{"formula": "TiCrSi4", "sg": "P2", "xc": "PBE", "unit cell volume (Z = 3) [Å³]": 234.7}